CsO3Br [R3m]; MACE-MPA-0 (machine-learned potential); volume of the conventional unit cell (hexagonal axes) 335.7 Å³; number of formula units Z 3; volume per atom 22.38 Å³
InGaAlP3 [P63mc]; DFT (PBEsol); cell volume V (12 atoms) 263.0 Å³
LiLaO2 [R-3m]; MS2; volume of the conventional unit cell (hexagonal axes) 211.5 Å³; number of formula units Z 3; volume per atom 17.62 Å³
beta-MgCl2; HSE06+D3; unit cell volume (Z = 1) 64.35 Å³
wulfenite (PbMoO4); rev-vdW-DF2; volume of the conventional unit cell (24 atoms) 361.9 Å³; volume per atom 15.08 Å³
Cu3VS4 [P-43m]; HSE06 hybrid DFT; volume of the unit cell (8 atoms) 162.7 Å³
ZrTaAu [P4/nmm]; DFT (PBEsol); volume of the conventional unit cell (Z = 2) 112.0 Å³
Ga2GeTe [I-42d]; r2SCAN+rVV10; unit-cell volume (Z = 4) 418.4 Å³
CuIn2 [R-3m]; r2SCAN meta-GGA; volume of the unit cell (hexagonal axes, 9 atoms) 190.6 Å³
Ba3B6Sn2O16 [P-1]; DFT (PBE); unit cell volume (Z = 1) 353.1 Å³; volume per atom 13.08 Å³
CaRu2B6 [Immm]; r2SCAN meta-GGA; conventional cell volume 178.4 Å³; number of atoms in the cell 18; volume per atom 9.910 Å³
ScBN2 [C2/m]; MACE-MPA-0 (machine-learned potential); unit-cell volume 154.7 Å³; number of atoms in the cell 16; volume per atom 9.667 Å³
Ta2MoCrN4 [P-6m2]; r2SCAN meta-GGA; unit cell volume (Z = 1) 79.15 Å³
CoAl2Cu [P4/mmm]; r2SCAN meta-GGA; unit cell volume (4 atoms) 48.63 Å³
In2PSb [R3m]; PBE+D3; unit cell volume (hexagonal axes, 12 atoms) 371.2 Å³; volume per atom 30.93 Å³
LaPd2Ge2 [I4/mmm]; r2SCAN meta-GGA; cell volume (10 atoms) 194.6 Å³
AgCu2SbS4 [I-42m]; r2SCAN meta-GGA; unit cell volume 333.1 Å³; number of formula units Z 2
Sm3Y2CuBi3 [P63/mcm]; r2SCAN meta-GGA; unit-cell volume (18 atoms) 500.4 Å³; volume per atom 27.80 Å³
Sb3Se2 [C2/m]; DFT (PBEsol); volume of the unit cell 270.4 Å³; number of formula units Z 2
W4S7Se [P3m1]; GFN1-xTB (tight binding); volume of the conventional unit cell 207.0 Å³; number of formula units Z 1
Cu3TaTe4 [P-43m]; r2SCAN+rVV10; unit-cell volume 212.2 Å³; number of atoms in the cell 8; volume per atom 26.53 Å³
Ti4Se3Te5 [Pm]; rev-vdW-DF2; unit cell volume 314.0 Å³; number of atoms in the cell 12
Ca4Fe [Pm-3m]; PET-OMat-S (machine-learned potential); unit cell volume 178.4 Å³; number of atoms in the cell 5; volume per atom 35.68 Å³
monoclinic CeTaO4; r2SCAN+U; volume of the unit cell (24 atoms) 323.5 Å³
BaCdS2 [Pnma]; PET-OMat-S+D3(BJ) (machine-learned potential); conventional cell volume 422.5 Å³; number of atoms in the cell 16
NbAg4 [R-3m]; HSE06 hybrid DFT; unit cell volume (hexagonal axes, Z = 3) 264.5 Å³; volume per atom 17.63 Å³
B19 TiAu martensite; DFT (PBEsol); unit-cell volume (4 atoms) 64.94 Å³
gamma-TiAl [P4/mmm]; DFT-LDA; unit cell volume (2 atoms) 30.71 Å³
KTlO [C2/m]; r2SCAN meta-GGA; conventional cell volume 281.7 Å³; number of atoms in the cell 12
AgLi3 [Fm-3m]; SevenNet-l3i5 (machine-learned potential); cell volume 271.2 Å³; number of atoms in the cell 16; volume per atom 16.95 Å³
Zr2TiNi [P4/mmm]; PET-OMat-S (machine-learned potential); conventional cell volume (4 atoms) 72.69 Å³
InGaPSb [Pm]; PET-OMAD-S (machine-learned potential); volume of the conventional unit cell 213.9 Å³; number of atoms in the cell 8